Calculations on CoTi (space group Pm-3m, no. 221) with LAK (remark: doubtful) yield a total spin moment per formula unit of 0.89 μB. Calculations on Ni5CoCu4Bi2 (space group Cm, no. 8) with PBEsol (remark: another spin order may be lower) yield a total spin moment per formula unit of 2.57 μB.